Cs₃Mo₂O₇Br (P6₃/mmc, hexagonal); r²SCAN with the gap of HSE06, with independent particles; extinction coefficient κ of the film at a wavelength of 532 nm 0.00; film refractive index at 532 nm 1.87